Simulation summary

CaAl2Si2 (P-3m1, No. 164)
functional: r2SCAN
isochoric heat capacity (50 K): 16.0 J/(mol K)
isochoric heat capacity (100 K): 53.5 J/(mol K)
isochoric heat capacity (200 K): 95.0 J/(mol K)
isochoric heat capacity (298 K): 109.5 J/(mol K)
isochoric heat capacity (600 K): 120.5 J/(mol K)
isochoric heat capacity (1000 K): 123.0 J/(mol K)

SrAg2SiSe3S (P1, No. 1)
functional: r2SCAN+rVV10
isochoric heat capacity (50 K): 87.2 J/(mol K)
isochoric heat capacity (100 K): 136.8 J/(mol K)
isochoric heat capacity (200 K): 173.6 J/(mol K)
isochoric heat capacity (298 K): 185.6 J/(mol K)
isochoric heat capacity (600 K): 196.0 J/(mol K)
isochoric heat capacity (1000 K): 198.4 J/(mol K)